Computed values

With r2SCAN, we obtain for AuSbTeO6 (space group P-31c) an EFG tensor eigenvalue Vzz for Sb of 7.11 ×10²¹ V/m², a ηQ(Sb) of 0.00, an absolute value of the nuclear quadrupole coupling constant of antimony of 93.4 MHz, a highest Sb NQR frequency of 28.0 MHz, an EFG tensor eigenvalue Vzz for Te of 5.47 ×10²¹ V/m² and a ηQ(Te) of 0.00.
Calculations on CaAg4Sb2 (space group R-3m) with r2SCAN yield an EFG tensor eigenvalue Vzz for Ca of -0.16 ×10²¹ V/m², a ηQ(Ca) of 0.00, an absolute value of the nuclear quadrupole coupling constant of calcium of 0.161 MHz, a highest Ca NQR frequency of 0.035 MHz, an EFG tensor eigenvalue Vzz for Sb of 3.55 ×10²¹ V/m² and a ηQ(Sb) of 0.00.